First-principles data

| compound | space group | theory | result |
|---|---|---|---|
| Ba4NiPt7P12 | #2 | GGA-PBEsol | unit cell volume 525.4 Å³; number of atoms in the cell 24 |
| SnGe | F-43m | GGA-PBE | unit-cell volume 239.0 Å³; number of formula units Z 4 |
| SrAu2As2 | #129 | PET-OMAD-S (machine-learned potential) | cell volume 215.6 Å³; number of formula units Z 2 |
| Ni4MgIn5Sn2 | P-42m | r²SCAN | unit cell volume (Z = 1) 233.1 Å³; volume per atom 19.43 Å³ |
| AlGaAs2 | F-43m | MACE-MPA-0 (machine-learned potential) | unit cell volume 1505 Å³; number of formula units Z 16; volume per atom 23.52 Å³ |
| ZrSnSe2Te2 | #6 | r2SCAN+D3(BJ) | unit-cell volume (Z = 1) 177.7 Å³; volume per atom 29.62 Å³ |
| silver chromium disulfide | #160 | PET-OMat-S (machine-learned potential) | unit cell volume (hexagonal axes, 12 atoms) 222.0 Å³ |
| hcp platinum hydride | - | r²SCAN | volume of the conventional unit cell (Z = 2) 36.16 Å³; volume per atom 9.040 Å³ |
| Hf3CN2 | #164 | GGA-PBE | cell volume V (Z = 1) 71.87 Å³ |
| ZnAs2 | P21/c | PET-MAD-S 1.6+D3(BJ) (machine-learned potential) | volume of the unit cell 545.6 Å³; number of formula units Z 8; volume per atom 22.73 Å³ |
| Cd3Se2Te | #186 | r²SCAN | cell volume V (12 atoms) 371.7 Å³ |
| SnGeCO | P3m1 | r²SCAN | unit cell volume 61.66 Å³; number of atoms in the cell 4 |
| La2ZnHfO6 | Fm-3m | GGA-PBEsol | unit cell volume 515.9 Å³; number of atoms in the cell 40 |
| TaWNbRu | #216 | GGA-PBEsol | cell volume V 253.4 Å³; number of atoms in the cell 16 |
| orthorhombic ZnSiN2 | Pna21 | LAK | unit-cell volume 167.8 Å³; number of atoms in the cell 16 |
| Zn3S2Te | #119 | PET-OMat-S (machine-learned potential) | unit cell volume (Z = 2) 277.5 Å³ |
| Pb3InO | #221 | GGA-PBEsol | unit-cell volume 123.9 Å³; number of formula units Z 1 |
| rocksalt lanthanum monotelluride | - | LDA | volume of the conventional unit cell (8 atoms) 255.3 Å³ |
| LiMgFeCr2VO8 | #12 | r²SCAN | cell volume (Z = 4) 575.7 Å³ |
| WMoRh2 | #139 | vdW-DF-cx | cell volume 115.9 Å³; number of formula units Z 2 |
| LaY2BiTa2O12 | #13 | r²SCAN | conventional cell volume 473.8 Å³; number of atoms in the cell 36 |
| halite (table salt) | - | r²SCAN | conventional cell volume 173.6 Å³; number of formula units Z 4 |
| BaPb2Bi2 | R-3m | r2SCAN+rVV10 | cell volume (hexagonal axes) 566.9 Å³; number of formula units Z 3; volume per atom 37.79 Å³ |
| Ba3Sc4O9 | #148 | r²SCAN | unit-cell volume (hexagonal axes) 691.2 Å³; number of formula units Z 3; volume per atom 14.40 Å³ |
| Ca3HgTl | #107 | GGA-PBEsol | unit cell volume 295.4 Å³; number of atoms in the cell 10 |
| Mo2CuRuNi2Ga2 | #21 | PET-OMat-S (machine-learned potential) | unit cell volume (16 atoms) 215.7 Å³ |
| Mg3MnO4 | #221 | PET-OMat-S (machine-learned potential) | conventional cell volume (Z = 1) 81.63 Å³; volume per atom 10.20 Å³ |
| Ca2Cu4Te3Se | #8 | SevenNet-l3i5 (machine-learned potential) | unit cell volume 463.1 Å³; number of formula units Z 2 |
| rutile niobium dioxide | - | GGA-PBEsol | cell volume V (Z = 2) 69.89 Å³ |
| Zr2AlSi | I41md | r²SCAN | unit cell volume (Z = 4) 300.5 Å³ |
| V4Mo3Ru2 | #164 | PET-OMAD-S (machine-learned potential) | cell volume V 123.6 Å³; number of formula units Z 1 |
| HgP2Cr2O8 | Fddd | PBE+U | conventional cell volume (104 atoms) 1341 Å³ |